{"compound": "CaCu2GaSi", "space_group": "Imm2", "method": "r²SCAN", "unit cell volume (10 atoms) [Å³]": 168.1}
{"compound": "Ga2P4SnZn", "space_group": "I-4", "method": "r2SCANh", "unit cell volume (16 atoms) [Å³]": 340.8}
{"compound": "HfMo2O18TiW2", "space_group": "I4mm", "method": "HSE", "remark": "doubtful: the cells may be in different spin or electronic states, so their differences needn't come from the stated change", "cell volume [Å³]": 697.9, "number of formula units Z": 2, "volume per atom [Å³]": 14.54}
{"compound": "Cl2ORu", "space_group": "Immm", "method": "HSE06+D3", "cell volume V (8 atoms) [Å³]": 144.3, "volume per atom [Å³]": 18.04}